Simulation summary

MnPd₆Zn₅ (Cmmm, orthorhombic); r²SCAN; DOS(E_F) 0.20 per eV per atom
(NH₄)₂MoCl₆ (C2/m, monoclinic); r2SCAN+U+rVV10 shifted to the HSE06 gap; calculated energy difference ΔE (absorption onset minus band gap) 0.78 eV; direct-transition absorption onset at α = 10 × 10⁴ cm⁻¹ 2.49 eV; direct absorption coefficient at 589 nm 0.39 per μm; photovoltaic efficiency limit of a 0.5 μm film from direct optical transitions 12.7 %
CoPd₂Te₂ (Ibam, orthorhombic); r²SCAN; Te rms displacement from equilibrium along a, ⟨u_a²⟩^(1/2), at 298 K 0.082 Å; rms displacement of Te along the b axis at 298 K 0.081 Å; root mean square atomic displacement (Te, ∥ c, 298 K) 0.082 Å
Sr₂MgSb₂ (Cmc2₁, orthorhombic), lanthanum at the strontium position, Wyckoff position 4a (0, 0.03, 0); DD-RSH-CAM; donor level (+1/0) above E_v 1.46 eV; donor level (+1/0) below E_c 0.02 eV